C14H28CuN2O12S2 (P-1); r2SCAN+rVV10; E_above_hull 133 meV per atom; E$_{coh}$ per atom 4.43 eV/atom; ρ$_{calc}$ 1.69 g/cm3